Computed values

According to r²SCAN+SOC, FrLaS2 (#194) has an energy separation of the spin-split valence bands of 0.00 meV, a coefficient α of the SOC-induced valence-band spin splitting of 0.00 eV Å, a conduction-electron spin splitting of 0.00 meV and a conduction band spin splitting parameter αc of 0.00 eV Å.
At the r²SCAN+SOC level, Cs2TeSe4 (#12) shows an energy separation of the spin-split valence bands of 0.00 meV, a coefficient α of the SOC-induced valence-band spin splitting of 0.00 eV Å, a conduction-electron spin splitting of 0.00 meV and a conduction band spin splitting parameter αc of 0.00 eV Å.
At the r²SCAN+SOC level, VO(AsO4) (#9) shows an energy separation of the spin-split valence bands of 0.00 meV and a conduction-electron spin splitting of 0.00 meV.
According to r²SCAN+SOC, KYGe2Cl8 (#2) has an energy separation of the spin-split valence bands of 0.00 meV, a coefficient α of the SOC-induced valence-band spin splitting of 0.00 eV Å, a conduction-electron spin splitting of 0.00 meV and a conduction band spin splitting parameter αc of 0.00 eV Å.
At the r²SCAN+SOC level, K2Pb(OH)6 (#148) shows an energy separation of the spin-split valence bands of 0.00 meV, a coefficient α of the SOC-induced valence-band spin splitting of 0.00 eV Å, a conduction-electron spin splitting of 0.00 meV and a conduction band spin splitting parameter αc of 0.00 eV Å.
At the r²SCAN+SOC level, Ca3SnSe4 (#65) shows an energy separation of the spin-split valence bands of 0.00 meV, a coefficient α of the SOC-induced valence-band spin splitting of 0.00 eV Å, a conduction-electron spin splitting of 0.00 meV and a conduction band spin splitting parameter αc of 0.00 eV Å.
At the r²SCAN+SOC level, C10H18P2Sn (C2/c) shows an energy separation of the spin-split valence bands of 0.00 meV, a coefficient α of the SOC-induced valence-band spin splitting of 0.00 eV Å, a conduction-electron spin splitting of 0.00 meV and a conduction band spin splitting parameter αc of 0.00 eV Å.
According to r²SCAN+SOC, BaLuIO6 (P312) has an energy separation of the spin-split valence bands of 54 meV and a conduction-electron spin splitting of 0.00 meV.
At the r²SCAN+SOC level, NaSrBeF5 (#15) shows an energy separation of the spin-split valence bands of 0.00 meV, a coefficient α of the SOC-induced valence-band spin splitting of 0.00 eV Å, a conduction-electron spin splitting of 0.00 meV and a conduction band spin splitting parameter αc of 0.00 eV Å.
At the r²SCAN+SOC level, BaZnSi3O8 (#2) shows an energy separation of the spin-split valence bands of 0.00 meV, a coefficient α of the SOC-induced valence-band spin splitting of 0.00 eV Å, a conduction-electron spin splitting of 0.00 meV and a conduction band spin splitting parameter αc of 0.00 eV Å.
At the r²SCAN+SOC level, ordered Rb0.5Na0.5SrBr3 (#146) shows an energy separation of the spin-split valence bands of 0.00 meV and a conduction-electron spin splitting of 0.00 meV.
At the r²SCAN+SOC level, K2RuONI5 (#62) shows an energy separation of the spin-split valence bands of 0.00 meV, a coefficient α of the SOC-induced valence-band spin splitting of 0.00 eV Å, a conduction-electron spin splitting of 0.00 meV and a conduction band spin splitting parameter αc of 0.00 eV Å.
According to r²SCAN+SOC, Rb2CuCl5 (#107) has an energy separation of the spin-split valence bands of 4 meV, a coefficient α of the SOC-induced valence-band spin splitting of 0.05 eV Å and a conduction-electron spin splitting of 2 meV.
According to r²SCAN+SOC, Cs2UO4 (I4/mmm) has an energy separation of the spin-split valence bands of 0.00 meV, a coefficient α of the SOC-induced valence-band spin splitting of 0.00 eV Å, a conduction-electron spin splitting of 0.00 meV and a conduction band spin splitting parameter αc of 0.00 eV Å.
According to r²SCAN+SOC, Rb2TiI6 (#225) has an energy separation of the spin-split valence bands of 0.00 meV, a coefficient α of the SOC-induced valence-band spin splitting of 0.00 eV Å, a conduction-electron spin splitting of 0.00 meV and a conduction band spin splitting parameter αc of 0.00 eV Å.
According to r²SCAN+SOC, Sr4Nb2O9 (#71) has an energy separation of the spin-split valence bands of 0.00 meV, a coefficient α of the SOC-induced valence-band spin splitting of 0.00 eV Å, a conduction-electron spin splitting of 0.00 meV and a conduction band spin splitting parameter αc of 0.00 eV Å.